DFT results

1. CuCrS2 (copper chromium sulfide) in #156: r2SCAN meta-GGA electron DOS effective mass 4.1 m₀, 300 K effective density of conduction-band states NC 2.1e+20 per cm³, separation between the lowest conduction band and the next one of the same spin 0.70 eV, hole effective mass 1.5 m₀, mh* (DOS) 4.9 m₀, effective density of states in the valence band at room temperature 2.7e+20 per cm³
2. La6Sb4O12Te3 in Fd-3m: r2SCAN meta-GGA electron DOS effective mass 1.1 m₀, 300 K effective density of conduction-band states NC 2.8e+19 per cm³, energy difference between the first and second conduction bands 0.00 eV, hole effective mass 0.26 m₀, mh* (DOS) 0.25 m₀, effective density of states in the valence band at room temperature 3.1e+18 per cm³
3. TaC2H6SeCl5 in #36: r2SCAN+rVV10 electron DOS effective mass 13 m₀, 300 K effective density of conduction-band states NC 1.2e+21 per cm³, energy difference between the first and second conduction bands 0.00 eV, hole effective mass 3.4 m₀, mh* (DOS) 4.5 m₀, effective density of states in the valence band at room temperature 2.4e+20 per cm³
4. BaW2O4(PO4)2 in #14: r2SCAN meta-GGA electron DOS effective mass 12 m₀, 300 K effective density of conduction-band states NC 1e+21 per cm³, energy difference between the first and second conduction bands 0.00 eV, hole effective mass 15 m₀, mh* (DOS) 17 m₀, effective density of states in the valence band at room temperature 1.7e+21 per cm³
5. LuZn3P3 in P63/mmc: r2SCAN meta-GGA electron DOS effective mass 3.3 m₀, 300 K effective density of conduction-band states NC 1.5e+20 per cm³, energy difference between the first and second conduction bands 0.00 eV, hole effective mass 0.43 m₀, mh* (DOS) 0.72 m₀, effective density of states in the valence band at room temperature 1.5e+19 per cm³
6. Ca3Fe2Mo2O12 (calcium iron molybdenum oxide) in #1: r2SCAN+U electron DOS effective mass 4.6 m₀, 300 K effective density of conduction-band states NC 2.4e+20 per cm³, separation between the lowest conduction band and the next one of the same spin 0.02 eV, hole effective mass 7.9 m₀, mh* (DOS) 7.8 m₀, effective density of states in the valence band at room temperature 5.5e+20 per cm³
7. Mn9(PO4)8 in P-1: r2SCAN+U electron DOS effective mass 6.5 m₀, 300 K effective density of conduction-band states NC 4.2e+20 per cm³, separation between the lowest conduction band and the next one of the same spin 0.50 eV, energy separation to the opposite-spin conduction band minimum 0.64 eV, hole effective mass 44 m₀, mh* (DOS) 9.0 m₀
8. Li2MgZnAs2 (lithium magnesium zinc arsenide) in #115: r2SCAN meta-GGA electron DOS effective mass 0.48 m₀, 300 K effective density of conduction-band states NC 8.2e+18 per cm³, energy difference between the first and second conduction bands 0.00 eV, hole effective mass 0.48 m₀, mh* (DOS) 1.6 m₀, effective density of states in the valence band at room temperature 5.2e+19 per cm³
9. K2Sc2UTe6 in C2/m: r2SCAN+rVV10 electron DOS effective mass 7.8 m₀, 300 K effective density of conduction-band states NC 5.5e+20 per cm³, separation between the lowest conduction band and the next one of the same spin 0.04 eV, hole effective mass 0.76 m₀, mh* (DOS) 1.2 m₀, effective density of states in the valence band at room temperature 3.2e+19 per cm³
10. SbP5O14 in #62: r2SCAN meta-GGA electron DOS effective mass 3.4 m₀, 300 K effective density of conduction-band states NC 1.6e+20 per cm³, energy difference between the first and second conduction bands 0.00 eV, hole effective mass 7.4 m₀, mh* (DOS) 12 m₀, effective density of states in the valence band at room temperature 1.1e+21 per cm³
11. Li2MnGeSe4 in Pmn21: r2SCAN meta-GGA electron DOS effective mass 2.3 m₀, 300 K effective density of conduction-band states NC 8.9e+19 per cm³, separation between the lowest conduction band and the next one of the same spin 0.00 eV, hole effective mass 2.2 m₀, mh* (DOS) 2.5 m₀, effective density of states in the valence band at room temperature 9.7e+19 per cm³
12. TmHfF7 in P21: r2SCAN meta-GGA electron DOS effective mass 3.1 m₀, 300 K effective density of conduction-band states NC 1.4e+20 per cm³, energy difference between the first and second conduction bands 0.03 eV